At the r2SCAN level, Nb15MoO40F (C2, #5) shows an energy above the convex hull of 16 meV/atom, a cohesive energy (E_coh) of 6.64 eV/atom and a ρ_calc of 4.49 g cm⁻³. Measurements on Nb15MoO40F (C2) find a density of 4.48 g/cm³ (directly measured).
According to r²SCAN+U, the iron protactinium oxide Fe3PaO8 (Cmmm, #65) (remark: without LO-TO splitting) has a highest Γ-point phonon frequency of 713 cm⁻¹.
At the r²SCAN+SOC level, holes in YBiMg2O6 (R3) (remark: The holes are so heavy that they may hop rather than move in bands, which the calculation assumes) shows a 300 K Seebeck coefficient when doped to 1e+18 carriers per cubic centimeter of 831 uV/K, a 300 K Seebeck coefficient when doped to 1e+19 carriers per cubic centimeter of 632 uV/K, a 300 K Seebeck coefficient when doped to 1e+20 carriers per cubic centimeter of 434 uV/K and a 300 K Seebeck coefficient when doped to 1e+21 carriers per cubic centimeter of 236 uV/K.
At the r²SCAN+rVV10 level, P substituting for O (5-fold site) in Ca2ZrO4 (Pbam) (1 in 16) shows a total spin moment per cell of 1 μB and a largest atomic spin magnetic moment of 0.511 μB.
According to r2SCAN, CaSiTeO6 (P-6c2) has an electron effective mass of 0.58 m_0.
At the mBEEF level, the hafnium molybdenum nitride HfMoN2 (Pmma, #51) shows a calculated E_gap of 0.00 eV.
At the HSE06+SOC level, positive charge carriers (holes) in Cs2CO3 (Pnma, #62) (remark: The holes are so heavy that they may hop rather than move in bands, which the calculation assumes) shows a max. power factor/τ (T = 300 K) of 4.9 ×10¹⁰ W/(m K² s), a max. power factor/τ (T = 600 K) of 3.7 ×10¹⁰ W/(m K² s) and a max. power factor/τ (T = 900 K) of 2.7 ×10¹⁰ W/(m K² s).
According to r²SCAN+U, SrMn(CO3)2 (R-3, #148) has a 11 component of the elastic stiffness tensor in Voigt notation of 167 GPa, a 12 component of the elastic stiffness tensor in Voigt notation of 75.2 GPa, a 13 component of the elastic stiffness tensor in Voigt notation of 62.4 GPa, a 33 component of the elastic stiffness tensor in Voigt notation of 90.1 GPa, a 44 component of the elastic stiffness tensor in Voigt notation of 30.2 GPa and a 14 component of the elastic stiffness tensor in Voigt notation of 17.5 GPa.
According to r2SCAN, the (10-11) facet of intermetallic Au5Sn (R32, #155) (outermost layer Sn, subsurface Au) has an electron work function of 4.52 eV.
At the r²SCAN+rVV10 level, the F-43m ZnSe(110)/I-42d ZnSnAs2(110) interface shows a work of separation of 1.25 J/m2, a closest atomic contact across the interface of 2.41 angstrom and a potential energy step across the interfacial dipole layer of 0.08 eV.
According to r²SCAN+rVV10 with HSE06 band edges, the Pbca HfO2(010)/F-43m GaP(110) interface has a band offset VBM(HfO2) − VBM(GaP) of -3.53 eV and a band offset CBM(HfO2) − CBM(GaP) of 0.26 eV.
According to r²SCAN+rVV10, BaSbF (P21/m, #11) has a reflectivity at 450 nm of 44 %, a reflectivity at 550 nm of 47 %, a reflectivity at 633 nm of 51 % and a reflectivity at 650 nm of 51 %.
According to r2SCAN, intermetallic TiFeRhSn (F-43m, #216) has a V/N of 15.0 Å3/atom.
At the r²SCAN+rVV10 with HSE06 band edges level, P42/mnm FeGa3(101) on P42/mnm TiO2(100) shows a band offset VBM(FeGa3) − VBM(TiO2) of 2.34 eV and a band offset CBM(FeGa3) − CBM(TiO2) of -0.11 eV.
At the PET-OMAD-S (machine-learned potential) level, VS (P-6m2) shows an incompressibility of 174 GPa.
According to r²SCAN+rVV10, the barium calcium palladium antimonide Ba2CaPd4Sb3 (P-4m2, #115) has a size of the Ca NMR quadrupolar coupling CQ of 3.95 MHz and a frequency of the uppermost Ca NQR line of 0.847 MHz.